compound, symmetry, functional, result
Zr3Zn2Ga4, C2/m, DFT-r2SCAN, stiffness matrix element C11 238 GPa; stiffness matrix element C12 75.5 GPa; stiffness matrix element C13 41.9 GPa; stiffness matrix element C22 233 GPa; stiffness matrix element C23 76.9 GPa; stiffness matrix element C33 239 GPa
Zn4Sr5, C2/m, DFT-r2SCAN, stiffness matrix element C11 20.8 GPa; stiffness matrix element C12 18.2 GPa; stiffness matrix element C13 16.6 GPa; stiffness matrix element C22 27.8 GPa; stiffness matrix element C23 22.1 GPa; stiffness matrix element C33 26.0 GPa
Ti9Zn2Al, P4/mmm, DFT-r2SCAN, stiffness matrix element C11 166 GPa; stiffness matrix element C12 73.7 GPa; stiffness matrix element C13 81.8 GPa; stiffness matrix element C33 172 GPa; stiffness matrix element C44 80.2 GPa; stiffness matrix element C66 72.0 GPa
NdK2P2S7, P21/c, r2SCAN+rVV10, stiffness matrix element C46 1.6 GPa
Y4SiSbTe2, P2/m, r2SCAN+rVV10, stiffness matrix element C46 19.1 GPa
Ag2SrO4, I41/a, DFT-r2SCAN, stiffness matrix element C16 17.1 GPa
Ga4BaO7, Pmn21, DFT-r2SCAN, stiffness matrix element C11 81.3 GPa; stiffness matrix element C12 27.5 GPa; stiffness matrix element C13 19.6 GPa; stiffness matrix element C22 80.8 GPa; stiffness matrix element C23 21.7 GPa; stiffness matrix element C33 73.8 GPa
Ta2Ru3Al, P4/mmm, DFT-r2SCAN, stiffness matrix element C11 341 GPa; stiffness matrix element C12 210 GPa; stiffness matrix element C13 191 GPa; stiffness matrix element C33 381 GPa; stiffness matrix element C44 108 GPa; stiffness matrix element C66 124 GPa
Ba2Al7Sn, P-4m2, DFT-r2SCAN, stiffness matrix element C11 81.7 GPa; stiffness matrix element C12 38.9 GPa; stiffness matrix element C13 30.6 GPa; stiffness matrix element C33 111 GPa; stiffness matrix element C44 50.2 GPa; stiffness matrix element C66 33.2 GPa
double perovskite SnMgLa2O6, -, DFT-r2SCAN, stiffness matrix element C11 270 GPa; stiffness matrix element C12 102 GPa; stiffness matrix element C13 108 GPa; stiffness matrix element C22 219 GPa; stiffness matrix element C23 94.4 GPa; stiffness matrix element C33 238 GPa
K2NiN4O12, Cc, r2SCAN+U, stiffness matrix element C44 9.4 GPa; stiffness matrix element C55 7.6 GPa; stiffness matrix element C66 8.3 GPa; stiffness matrix element C15 -4.8 GPa; stiffness matrix element C25 0.8 GPa; stiffness matrix element C35 -4.9 GPa
Ru2RhAl3, P4/mmm, DFT-r2SCAN, stiffness matrix element C11 360 GPa; stiffness matrix element C12 153 GPa; stiffness matrix element C13 145 GPa; stiffness matrix element C33 369 GPa; stiffness matrix element C44 127 GPa; stiffness matrix element C66 137 GPa
Mg17YCa, R3m, DFT-r2SCAN, stiffness matrix element C11 77.5 GPa; stiffness matrix element C12 20.8 GPa; stiffness matrix element C13 16.8 GPa; stiffness matrix element C33 81.2 GPa; stiffness matrix element C44 24.7 GPa; stiffness matrix element C14 -1.4 GPa
Bi2Ba2O2Te3, C2/m, r2SCAN+rVV10, stiffness matrix element C46 3.8 GPa
Ca2Pt3Ge2, C2/m, DFT-r2SCAN, stiffness matrix element C44 47.5 GPa; stiffness matrix element C55 28.5 GPa; stiffness matrix element C66 52.4 GPa; stiffness matrix element C15 -0.2 GPa; stiffness matrix element C25 -4.1 GPa; stiffness matrix element C35 8.3 GPa
SRO (SrRuO3), P21/m, DFT-r2SCAN, stiffness matrix element C11 175 GPa; stiffness matrix element C12 75.7 GPa; stiffness matrix element C13 97.0 GPa; stiffness matrix element C22 324 GPa; stiffness matrix element C23 89.0 GPa; stiffness matrix element C33 241 GPa
C12H19N3O2, P-1, r2SCAN+rVV10, stiffness matrix element C45 -0.8 GPa; stiffness matrix element C46 -1.5 GPa; stiffness matrix element C56 1.6 GPa
PdP2S6, C2, r2SCAN+rVV10 and r2SCAN, stiffness matrix element C46 -0.8 GPa
C18H17Cl2NO5, P1, r2SCAN+rVV10, stiffness matrix element C11 18.7 GPa; stiffness matrix element C12 8.1 GPa; stiffness matrix element C13 8.6 GPa; stiffness matrix element C22 15.5 GPa; stiffness matrix element C23 8.7 GPa; stiffness matrix element C33 20.7 GPa
Sn2ScLa9, P4/mmm, DFT-r2SCAN, stiffness matrix element C11 52.9 GPa; stiffness matrix element C12 25.7 GPa; stiffness matrix element C13 25.2 GPa; stiffness matrix element C33 57.8 GPa; stiffness matrix element C44 25.9 GPa; stiffness matrix element C66 29.0 GPa
Bi2Ba2O7, Imma, DFT-r2SCAN, stiffness matrix element C11 200 GPa; stiffness matrix element C12 88.6 GPa; stiffness matrix element C13 58.2 GPa; stiffness matrix element C22 166 GPa; stiffness matrix element C23 78.2 GPa; stiffness matrix element C33 190 GPa
gamma-NaAsSe2, Pc, r2SCAN+rVV10, stiffness matrix element C11 57.7 GPa; stiffness matrix element C12 7.4 GPa; stiffness matrix element C13 6.4 GPa; stiffness matrix element C22 45.4 GPa; stiffness matrix element C23 7.8 GPa; stiffness matrix element C33 46.0 GPa
AgPd4Sc, C2/m, DFT-r2SCAN, stiffness matrix element C44 78.1 GPa; stiffness matrix element C55 48.4 GPa; stiffness matrix element C66 68.2 GPa; stiffness matrix element C15 15.8 GPa; stiffness matrix element C25 6.9 GPa; stiffness matrix element C35 -18.0 GPa
SnAg3P7, P21/m, DFT-r2SCAN, stiffness matrix element C46 -11.5 GPa